CaPb2Cl6 (space group P4_2/mnm, tetragonal) was studied in DFT (r2SCAN), where its r²SCAN bandgap excluding SOC equals 4.14 eV.

SrAgIn4 (space group Cmcm) was studied in DFT (r2SCAN), where its 4d-projected electron count per Ag site in the occupied bands equals 9.7, its centre of gravity of the occupied Ag 4d states with respect to the Fermi energy equals -5.56 eV, its 5s-projected electron count per In site in the occupied bands equals 1.3, its centre of gravity of the occupied In 5s states with respect to the Fermi energy equals -5.31 eV, its 5p-projected electron count per In site in the occupied bands equals 2.2 and its centre of gravity of the occupied In 5p states with respect to the Fermi energy equals -2.88 eV.